Simulation summary

| crystal | symmetry | theory | remark | result |
|---|---|---|---|---|
| CsVMo2O8 | P-3m1, #164 | r²SCAN+U | - | average spin moment ms per V site including the moments it induces 2 μB |
| ScMgHfFe | P4mm, #99 | DFT-r2SCAN | - | average spin moment ms per Fe site including the moments it induces 0.96 μB |
| ScCo3B2 | P6/mmm, #191 | DFT-r2SCAN | - | average spin moment ms per Co site including the moments it induces 0.38 μB |
| CaSc(BO3)2 | R-3, #148 | DFT-r2SCAN | - | average spin moment ms per O site including the moments it induces 0.17 μB |
| orthorhombic LaTiO3 | - | r²SCAN+U | - | average spin moment ms per Ti site including the moments it induces 1 μB |
| CsBa2Cr2F11 | I4/mmm, #139 | r²SCAN+U | - | average spin moment ms per Cr site including the moments it induces 3 μB |
| Sr2RhTiO6 | C2/m, #12 | DFT-r2SCAN | - | average spin moment ms per Rh site including the moments it induces 0.99 μB |
| Sr2InMoO6 | I4/mmm, #139 | r²SCAN+U | - | average spin moment ms per Mo site including the moments it induces 1 μB |
| CsCo2F6 | I41/amd, #141 | DFT-r2SCAN | - | average spin moment ms per Co site including the moments it induces 3.42 μB |
| MnPdS4 | Imma | DFT-r2SCAN | - | average spin moment ms per Mn site including the moments it induces 2.98 μB |
| Ba2FeO3Br | P4/nmm, #129 | DFT-r2SCAN | - | average spin moment ms per Fe site including the moments it induces 4.76 μB |
| Sr2SnRuO6 | Fm-3m, #225 | DFT-r2SCAN | - | average spin moment ms per Ru site including the moments it induces 1.92 μB |
| monoclinic FeNbO4 | P2/c, #13 | r²SCAN+U | - | average spin moment ms per Fe site including the moments it induces 5 μB |
| Ca4MnO5 | I4/m, #87 | r²SCAN+U | - | average spin moment ms per Mn site including the moments it induces 5 μB |
| CoC4N6 | Pnnm | DFT-r2SCAN | - | average spin moment ms per Co site including the moments it induces 3 μB |
| VCrGa | P3m1 | DFT-r2SCAN | The state that began with all its spins parallel has lost its moments, and lies 63 meV per spin above this order in r2SCAN, which is far less than parallel spins do in the model. So its spins don't follow the model, and none of these values can be relied on | average spin moment ms per V site including the moments it induces 1.48 μB; average spin moment ms per Cr site including the moments it induces 1.94 μB |